Simulation summary

Q: What does r²SCAN+rVV10 give for the (001) surface of Sn(SCN)F (Pnma) (ending in S over SnC)?
A: The displacement of surface sulfur atoms away from the middle of the slab is -0.01 Å.

Q: What does DFT (r2SCAN) give for a neutral missing Zn atom (Va_Zn) in alpha-zinc pyrovanadate (C2/c) (Zn-rich)?
A: The change in total magnetic moment is 0.0 μ_B.

Q: What does r²SCAN+U shifted to the HSE06 gap give for MgCoO3 (Pnma)?
A: The long-wavelength index of refraction is 3.16, the clamped-ion dielectric permittivity ε(∞) is 9.98, the index of refraction at 589 nm is 4.24, the birefringence in the long-wavelength limit is 0.223, the optical anisotropy Δn (589 nm) is 0.555 and the direct absorption edge (α = 1 μm⁻¹) is 1.66 eV.

Task: estimate the r²SCAN+rVV10 with HSE06 band edges result for antisite Al on the Se sublattice (Al_Se) in aluminum selenide (Cc) (site 4a at 0.15 0.25 0.89, in the growth that favours it most) (remark: further charges may be stable).
Answer: defect formation energy at mid-gap 2.26 eV

Q: What does HSE06 with spin–orbit coupling give for holes in TaBO4 (I41/amd)?
A: The S at carrier concentration 1e+18 cm⁻³ and T = 600 K is 711 μV/K, the S at carrier concentration 1e+19 cm⁻³ and T = 600 K is 513 μV/K, the S at carrier concentration 1e+20 cm⁻³ and T = 600 K is 316 μV/K and the S at carrier concentration 1e+21 cm⁻³ and T = 600 K is 136 μV/K.

Task: estimate the DFT (r2SCAN) result for magnesium nitride (R3̄c) (at 8 GPa).
Answer: a 5.289 Å, lattice parameter c 13.91 Å, theoretical density 2.984 g/cm3, mean NN distance 2.046 Å, minimum first-shell distance around N 2.046 Å and largest N–ligand distance in the first coordination shell 2.157 Å
Measurements on Mg3N2 (Mn2O3 type, Ia-3) at ambient pressure find a density of 2.712 g/cm³.

Q: What does DFT (r2SCAN) give for the (101) surface of NbP (I41md) (ending in P over Nb)?
A: The mean surface energy γ is 2.57 J m-2 and the azimuthally averaged mean surface stress (tensile > 0) is 1.5 N/m.

Task: estimate the BEEF-vdW result for SrScO3 (Pm-3m).
Answer: DOS within ~0.2 eV of EF 1.008 states/eV per atom